crystal; symmetry; functional; magnetic moment [μB/formula unit]
CuSi17As3; No. 6; r2SCAN; 0.00